* MgNa₂KH₅ (Immm, no. 71): DFT-PBEsol E_f -0.24 eV per atom